Simulation summary

formula & symmetry & functional & result \\
\hline
Ag2PtBr6 & P312 & r2SCAN+rVV10 & density 6.17 g/cm³; cohesive energy 2.73 eV/atom \\
Bi3O3SF & P4/nmm & r2SCAN+rVV10 & density 9.26 g/cm³; energy above competing phases 4 meV/atom; cohesive energy 3.96 eV/atom \\